DFT results

Within HISS, Mn2FePd9 in P-3m1 is found to have a unit cell volume of 180.9 Å³ and a number of formula units Z of 1.

La1 Pt2 Zn3 in P6/mmm, no. 191 was studied in DFT-r2SCAN, where its volume of the unit cell equals 108.8 Å³ and its number of formula units Z equals 1.

In1 O5 Si1 Tb1 in P-1, no. 2 was studied in r2SCAN+rVV10, where its cell volume V (32 atoms) equals 393.6 Å³.

Within DFT-PBEsol, Y3Lu3Ta2O14 in C2 is found to have a unit cell volume (Z = 2) of 567.3 Å³ and a volume per atom of 12.89 Å³.

Cl6 Ge1 K1 V1 in P312, no. 149 was studied in DFT-HSE06, where its cell volume V (9 atoms) equals 262.2 Å³.

Within DFT-HSE06, double perovskite Sm2NiIrO6 is found to have a cell volume (Z = 2) of 235.4 Å³.

Within DFT-PBEsol, P1 Pd1 Pt1 Sb1 in P3m1, no. 156 is found to have a volume of the unit cell of 72.22 Å³, a number of atoms in the cell of 4 and a volume per atom of 18.05 Å³.

Within rSCAN, Al5 Ni4 Pt1 in P4/mmm, no. 123 is found to have a conventional cell volume (10 atoms) of 122.4 Å³.

Hf3TiS8 in I-42m was studied in CHGNet 0.3.0 (machine-learned potential), where its volume of the conventional unit cell equals 476.3 Å³ and its number of formula units Z equals 2.

Cu2SnS3 in Cc was studied in DFT-r2SCAN, where its unit-cell volume (Z = 4) equals 479.1 Å³.

ZrMo2O8 in C2/m was studied in DFT-PBEsol, where its cell volume (Z = 2) equals 361.4 Å³ and its volume per atom equals 16.43 Å³.

Within r2SCAN+rVV10, GaN (gallium nitride) is found to have a cell volume V (Z = 2) of 45.20 Å³.

Within DFT-r2SCAN, chalcopyrite-type zinc germanium phosphide is found to have a unit cell volume (Z = 4) of 318.7 Å³ and a volume per atom of 19.92 Å³.

Within PET-MAD-S 1.6 (machine-learned potential), C1 N1 in Pnnm, no. 58 is found to have a unit cell volume (8 atoms) of 49.40 Å³.

Within DFT-r2SCAN, Cu2 Gd2 Ge1 Sn1 in P-6m2, no. 187 is found to have a volume of the unit cell of 126.2 Å³ and a number of formula units Z of 1.

Within r2SCAN+D3(BJ), Ca2 Ga1 Pd2 in C2/c, no. 15 is found to have a unit cell volume of 417.1 Å³ and a number of formula units Z of 4.